First-principles data

## 3R-calcium digermanide (CaGe2) (R-3m), temperature: melting, phases: both
ab initio molecular dynamics (r²SCAN+rVV10, at a learned potential's melting point) results
latent heat of fusion (AIMD): 71.7 kJ/mol
volume change on melting: 2.5 %
melt density from ab initio molecular dynamics at the calculated melting temperature: 4.04 g cm⁻³
AIMD mean atomic diffusivity in the liquid at the calculated Tm: 2.1 10⁻⁵ cm²/s
liquid-phase Fermi-level DOS from first-principles molecular dynamics at the computed melting point: 0.38 per eV and atom
solid-phase volume Vs at the calculated Tm (AIMD): 24.78 Å^3/atom

## TaHfWMo (F-43m)
r2SCAN meta-GGA results
lowest zone-center optical phonon frequency (negative if imaginary): 155.2 cm-1
linear CTE α_avg (300 K): 6.560 ppm/°C
Grüneisen constant γ at 300 K: 1.763
isobaric heat capacity at 300 K: 100.16 J/(mol K)
S_298.15: 151.04 J/(mol K)